[PBEsol] ScSi2NbO8 (I-4m2): c13 = 150.7 GPa, c33 = 474.9 GPa, c44 = 105.4 GPa, isotropic Poisson ratio (VRH) = 0.296, polycrystalline longitudinal elastic wave velocity v_l = 9.203 km s⁻¹, polycrystalline shear wave velocity = 4.957 km s⁻¹
[r2SCAN+rVV10] PdLa2Sb2 (P6_3mc, #186): palladium electric field gradient (V_zz) = 11.6 ×10²¹ V/m², quadrupole asymmetry parameter for palladium = 0.00, magnitude of the Pd quadrupole coupling constant = 185 MHz, highest pure quadrupole resonance frequency of palladium = 55.5 MHz
[r2SCAN] antifluorite Li2O, for T = 600 K: percentage ratio of third-order to harmonic forces under classical thermal sampling = 25, 4ph percentage of the scattering rate of heat-carrying modes = 20, percentage contribution of tunneling to thermal conductivity = 10
[r2SCAN] CdHg3F8 (Pm-3m, #221): splitting of the top two valence bands = 0.00 eV